Task: estimate the GGA-PBEsol result for full-Heusler TiFe2Si.
Answer: atomic volume 11.1 A^3/atom

Task: estimate the r²SCAN result for V12Au3Al (Pmmm).
Answer: elastic stiffness C11 290 GPa, elastic stiffness C12 78.8 GPa, elastic stiffness C13 70.1 GPa, elastic stiffness C22 304 GPa, elastic stiffness C23 74.1 GPa and elastic stiffness C33 294 GPa

Task: estimate the r2SCAN+U result for NiPt3O6 (#65).
Answer: E(VB) − E(VB−1) in the spin channel of the valence-band maximum 1.11 eV

Task: estimate the r²SCAN result for Y3Sc2Ag3 (Immm).
Answer: Sc–Ag nearest-neighbor distance 2.90 Å and Y–Ag nearest-neighbor distance 3.12 Å

Task: estimate the r2SCAN+rVV10 result for Rb2CoSe2 (Ibam).
Answer: E above hull 0.0 meV atom⁻¹, E_coh 3.40 eV atom⁻¹ and crystal density 4.16 g/cm³

Q: What does HSE give for Tl2WCl2F4 (#12)?
A: The theoretical band gap is 2.45 eV.

Q: What does PET-MAD-S 1.6 (machine-learned potential) give for V3ZnN2 (#194)?
A: The bulk modulus is 175 GPa.

Task: estimate the r2SCAN+rVV10 result for BaSiS3 (#15).
Answer: Ba RMS displacement per axis at 298 K 0.122 Å, Si RMS displacement per axis at 298 K 0.107 Å and S RMS displacement per axis at 298 K 0.128 Å

Q: What does r2SCAN+rVV10 give for C25H35NO4 (#1)?
A: The slope of Eg versus pressure is -37.1 meV/GPa, the theoretical dE_g/d ln V is 0.36 eV, the theoretical volume deformation potential of the minimum direct band gap is 0.33 eV and the K is 9.6 GPa.

Q: What does OFR2 give for Heusler Ni2ZrAl?
A: The total magnetic moment per atom is 0.00 μB/atom.

Task: estimate the r²SCAN result for RbTl2ScF6 (#14).
Answer: E above hull 12 meV atom⁻¹, E_coh 4.51 eV atom⁻¹, crystal density 5.61 g/cm³ and E_form (SOC) -3.052 eV atom⁻¹

Q: What does HSE give for a substitutional Sc impurity at the Mg site in Cu2MgO4 (#88)?
A: The (+/0) defect level above the top of the valence band is 2.00 eV and the (+/0) defect level below the bottom of the conduction band is 0.12 eV.

Q: What does HSE give for CdAlAsS (R3m)?
A: The highest zone-centre vibrational wavenumber from HSE06, excluding the LO shift is 413 cm⁻¹, the IR intensity of the strongest mode (HSE06) is 578 km/mol per formula unit, the ΣI_IR/V (all modes, HSE06) is 15.07 km/mol per Å³ and the relative contribution of the most intense peak to the total infrared intensity at the HSE06 level is 40 %.

Q: What does HSE give for an Al monovacancy in ordered Ga0.5Al0.5Sb (#122) (remark: further charges may be stable)?
A: The (+/-) defect level above the top of the valence band is 0.23 eV and the (+/-) defect level below the bottom of the conduction band is 1.19 eV.

Task: estimate the r²SCAN result for Sc4Ni2RhZn (#166).
Answer: plasma energy 4.72 eV, rms band velocity at the Fermi level 5.00 ×10⁵ m/s, ρ0λ product 11.5 ×10⁻¹⁶ Ω m², lowest plasma frequency ωp 4.69 eV, max. plasma freq. 4.79 eV and ρ0λ along the best axis 11.3 ×10⁻¹⁶ Ω m²

Task: estimate the r2SCAN+rVV10 result for Na3Ba3BiAs2 (P-62m).
Answer: valence-band hole effective mass within the ab plane 1.4 mₑ and hole eff. mass (c direction) 0.25 mₑ

Q: What does r²SCAN give for LaScCu2Sn2 (#164)?
A: The Cu–Sn nearest-neighbor distance is 2.62 Å, the Sc–Cu nearest-neighbor distance is 2.86 Å and the La–Sn nearest-neighbor distance is 3.32 Å.

Q: What does r²SCAN give for Rh3Te8 (#148)?
A: The electron-phonon coupling strength is 0.35, the proportion of the total e-ph coupling strength λ carried by the three lowest-lying branches is 13 %, the Tc is 0.00 K, the anisotropic Tc is 0.41 K, the renormalized Sommerfeld coefficient γ0(1 + λep) is 11 mJ/(K² mol of formula units) and the N_↑(EF) + N_↓(EF) is 0.31 per eV per atom.

Task: estimate the MACE-MPA-0 (machine-learned potential) result for Ta2WSiC4 (#156).
Answer: bulk modulus 196 GPa

Task: estimate the r2SCAN+U result for NiFeIrO6 (#163).
Answer: Ir–O nearest-neighbor distance 1.91 Å, Fe–O nearest-neighbor distance 1.98 Å and Ni–O nearest-neighbor distance 2.06 Å

Q: What does r²SCAN give for La2Cu2Ga (#71)?
A: The atomic volume is 22.0 A^3/atom.

Q: What does HSE give for the N–S complex (N_i–S_N) in wurtzite AlN?
A: The net magnetic moment of the defect with charge +1 is 1 Bohr magnetons and the net magnetic moment of the defect with charge 0 is 0 Bohr magnetons.

Task: estimate the HSE result for LiSrAs (#62).
Answer: theoretical band gap 1.71 eV

Q: What does r2SCAN+rVV10 with HSE06 band edges give for Pm-3m CoAl(110) on Fd-3m Si(110) (remark: this method failed a lab check: a barrier's change between two metals on one substrate)?
A: The barrier height ΦBn is 0.52 eV and the barrier height ΦBp is 0.60 eV.